r2SCAN+rVV10 run on orthorhombic ZrSCl (Cmcm) finished: cell volume (12 atoms) = 279.6 Å³
PET-OMat-S (machine-learned potential) run on orthorhombic MoCo₂ (Immm) finished: cell volume V (Z = 2) = 72.75 Å³, volume per atom = 12.12 Å³
PBEsol run on SrAg2Al (R-3m) finished: volume of the unit cell (hexagonal axes, Z = 3) = 287.1 Å³
r2SCAN run on Zr13Pd11Cu2Pb13 (P1) finished: unit-cell volume (78 atoms) = 1719 Å³